DFT results

YNi2Sb2 (space group No. 129) was studied in PBEsol+DMFT, where its γ equals 6.025 mJ/(mol K²).

BaSrCu3O5 (space group Pm) was studied in PBEsol+DMFT, where its γ equals 11.14 mJ/(mol K²).

Within PBEsol+DMFT, MnAl (space group No. 221) (ε_[111] = +1.5%, uniaxial) is found to have a γ of 44.56 mJ/(mol K²).

Ta5Mo (space group No. 123) was studied in PBEsol+DMFT, where its γ equals 17.040 mJ/(mol K²).

TiN (space group No. 189) was studied in PBEsol+DMFT, where its γ equals 5.578 mJ/(mol K²). Experiment gives TiN (B1, Fm-3m) a Sommerfeld coefficient of 3.3 mJ/(mol K²) (low-temperature specific heat).

Within PBEsol+DMFT, Mg4RhNi2Ag (space group R-3m) is found to have a γ of 12.352 mJ/(mol K²).

TiPdAu (space group No. 107) was studied in PBEsol+DMFT, where its γ equals 4.143 mJ/(mol K²).

Within PBEsol+DMFT, WIr3Co2 (space group No. 12) is found to have a γ of 23.556 mJ/(mol K²).

CoPt3Al12 (space group No. 123) (biaxial ε∥ = -2.25%, (001) plane) was studied in PBEsol+DMFT, where its γ equals 18.46 mJ/(mol K²).

MnFeB8 (space group P2/m) was studied in PBEsol+DMFT, where its γ equals 15.58 mJ/(mol K²).

V6Co5Ir (space group Immm) was studied in PBEsol+DMFT, where its γ equals 153.0 mJ/(mol K²).

ErFe2Si2 (space group No. 139) (biaxial ε∥ = -1%, (001) plane) was studied in PBEsol+DMFT, where its γ equals 17.205 mJ/(mol K²).

Within PBEsol+DMFT, Ti4AlSiN2 (space group P-6m2) is found to have a γ of 10.296 mJ/(mol K²).

ZrMo3S5Te3 (space group No. 156) was studied in PBEsol+DMFT, where its γ equals 15.90 mJ/(mol K²).

Within PBEsol+DMFT, BaLaTi2O6 (space group No. 123) is found to have a γ of 11.17 mJ/(mol K²).

VCuAl (space group P4/nmm) was studied in PBEsol+DMFT, where its γ equals 4.881 mJ/(mol K²).

NbWS2Te2 (space group No. 156) was studied in PBEsol+DMFT, where its γ equals 13.584 mJ/(mol K²).

Within PBEsol+DMFT, LaFe2Si2 (space group No. 139) is found to have a γ of 9.900 mJ/(mol K²).

TiW3 (space group No. 71) was studied in PBEsol+DMFT, where its γ equals 7.724 mJ/(mol K²).

Within PBEsol+DMFT, Pt2Pd3Ni3 (space group No. 47) is found to have a γ of 64.376 mJ/(mol K²).

Within PBEsol+DMFT, L12 Pd3Sn (space group Pm-3m) (+1.5% biaxial strain in the (111) plane, other dimensions held) is found to have a γ of 1.504 mJ/(mol K²).

Within PBEsol+DMFT, epsilon-Ni3N is found to have a γ of 7.988 mJ/(mol K²).

Within PBEsol+DMFT, IrCo2Pt (space group No. 129) is found to have a γ of 28.252 mJ/(mol K²).

VMoNbS6 (space group No. 8) (biaxial ε∥ = +2%, (001) plane) was studied in PBEsol+DMFT, where its γ equals 14.598 mJ/(mol K²).

Within PBEsol+DMFT, CrWMo2C2N2 (space group P-3m1) is found to have a γ of 7.624 mJ/(mol K²).

Zr2NiIn (space group No. 123) was studied in PBEsol+DMFT, where its γ equals 11.148 mJ/(mol K²).

Ti2CuPd5 (space group I4/mmm) was studied in PBEsol+DMFT, where its γ equals 38.040 mJ/(mol K²).

Mg2La2Pd (space group No. 139) (biaxial ε∥ = +3%, (001) plane) was studied in PBEsol+DMFT, where its γ equals 10.255 mJ/(mol K²).

Within PBEsol+DMFT, Nb2In (space group No. 139) is found to have a γ of 6.255 mJ/(mol K²).

Within PBEsol+DMFT, W2TiSiC4 (space group No. 156) is found to have a γ of 11.344 mJ/(mol K²).

Within PBEsol+DMFT, Ba2CoLiN (space group No. 123) is found to have a γ of 14.660 mJ/(mol K²).

Within PBEsol+DMFT, CrRuFeAl (space group No. 216) is found to have a γ of 24.912 mJ/(mol K²).